Be5SiP2 (space group I-4m2) by r²SCAN+rVV10 -> total magnetic moment 0.00 μB/formula unit
ZrB3 (space group P-62m) by r²SCAN -> total magnetic moment 0.00 μB/formula unit
MnFe2Ni (space group Pmmm) by GGA-PBE (remark: another spin order may be lower) -> total magnetic moment 8.80 μB/formula unit
IrBaGeO6 (space group P312) by GGA-PBEsol (remark: other calculations of this phase find no net moment) -> total magnetic moment 1.91 μB/formula unit
SiB2O5 (space group Pna21) by r²SCAN -> total magnetic moment 0.00 μB/formula unit
C3H10PO3N (space group P21) by r²SCAN+rVV10 -> total magnetic moment 0.00 μB/formula unit
NiO (space group Fm-3m) by PBE+U (remark: in its own antiferromagnetic order) -> total magnetic moment 0.00 μB/formula unit
AgGdOTe (space group P4/nmm) by DD-r²SCANH (remark: another spin order may be lower) -> total magnetic moment 7.0 μB/formula unit